{"compound": "Bi2RuO6", "space_group": "P42/mnm", "system": "at T = 300 K", "method": "r²SCAN", "50% thermal conductivity accumulation frequency [cm-1]": 55, "90% thermal conductivity accumulation frequency [cm-1]": 157}
{"compound": "PrBi2O4I", "space_group": "P4/mmm", "system": "at T = 600 K", "method": "r²SCAN", "50% thermal conductivity accumulation frequency [cm-1]": 63, "90% thermal conductivity accumulation frequency [cm-1]": 286}
{"compound": "Cu6TiMoSe8", "space_group": "P-42m", "system": "at T = 300 K", "method": "r²SCAN", "50% thermal conductivity accumulation frequency [cm-1]": 32, "90% thermal conductivity accumulation frequency [cm-1]": 66}
{"compound": "InAlMoO6", "space_group": "P42nm", "system": "at T = 300 K", "method": "r²SCAN", "50% thermal conductivity accumulation frequency [cm-1]": 79, "90% thermal conductivity accumulation frequency [cm-1]": 197}